{"compound": "Pb₂InGaS₅", "space_group": "Cmc2₁", "method": "r²SCAN", "magnitude of the Ga quadrupole coupling constant [MHz]": 18.3, "highest Ga NQR frequency [MHz]": 9.33}
{"compound": "sodium zinc orthophosphate", "space_group": "P2₁/c", "system": "Na_Zn", "method": "r²SCAN with HSE06 band edges", "remark": "further charges may be stable", "PL FWHM (300 K, electron capture, initial charge 0) [eV]": 0.81}
{"compound": "Sr₂ZrAlO₆", "space_group": "Fm3̄m", "method": "TM", "near-Fermi-level density of states (DOS, window half-width ≈ 0.2 eV) [states/eV per atom]": 0.459}
{"compound": "Cs2NaSbS4", "space_group": "Fddd", "method": "r²SCAN+rVV10", "EFG Vzz (Cs) [×10²¹ V/m²]": 10.7, "(Vxx − Vyy)/Vzz at the Cs site": 0.60, "magnitude of the Cs quadrupole coupling constant [MHz]": 0.885, "highest Cs NQR frequency [MHz]": 0.182, "EFG Vzz (Na) [×10²¹ V/m²]": -0.59, "(Vxx − Vyy)/Vzz at the Na site": 0.52}
{"compound": "lead disulfide", "space_group": "C2/c", "method": "HSE06 with spin-orbit coupling", "calculated energy band gap [eV]": 1.4}
{"compound": "Cr₅Ir", "space_group": "P4/mmm", "method": "r²SCAN", "remark": "may be wrong, to judge by measurements", "Curie temperature [K]": 2700, "mean-field ordering temperature [K]": 3980, "Curie–Weiss θ [K]": -5360, "energy span of the magnon dispersion [meV]": 956}
{"compound": "Li2YPO", "space_group": "P4/mmm", "method": "r²SCAN with spin–orbit coupling", "spin splitting of the valence band [meV]": 0.00, "spin-splitting coefficient αVB [eV Å]": 0.00, "conduction band spin-splitting energy [meV]": 0.00, "CB spin-splitting coefficient α [eV Å]": 0.00}
{"compound": "Sr2RhIrSi2", "space_group": "P-4m2", "method": "r²SCAN+rVV10", "hyperbolic window width [eV]": 0.00, "mean ε2 over 800–2500 nm (interband only, no Drude term)": 17}
{"compound": "Hg₃Te₂I₂", "space_group": "C2/c", "method": "r²SCAN with spin–orbit coupling", "spin splitting of the valence band [meV]": 0.00, "spin-splitting coefficient αVB [eV Å]": 0.00, "conduction band spin-splitting energy [meV]": 0.00, "CB spin-splitting coefficient α [eV Å]": 0.00}
{"compound": "CoNi₃", "space_group": "R3̄m", "system": "(0001) in-plane biaxial strain of +2.4%", "method": "r²SCAN", "lattice constant a [Å]": 2.512, "c-axis length [Å]": 23.96, "density [g cm⁻³]": 8.941, "⟨dNN⟩ [Å]": 2.466, "d_min(Co–first shell) [Å]": 2.464, "largest Co–ligand distance in the first coordination shell [Å]": 2.512}
{"compound": "Fdd2 Sr3P4(010) on I41/a BaWO4(101), fit 2", "method": "r²SCAN+rVV10", "separation work [J m-2]": 0.985, "minimum interfacial distance [Å]": 2.44, "interface dipole barrier [eV]": 0.734}
{"compound": "Ca₂GaSn", "space_group": "P2₁/m", "method": "r²SCAN", "450 nm reflectance [%]": 45, "550 nm reflectance [%]": 45, "633 nm reflectance [%]": 48, "650 nm reflectance [%]": 47}